formula, theory, unit-cell volume [Å³], number of formula units Z
orthorhombic indium monosulfide, r2SCAN+rVV10, 189.4, 4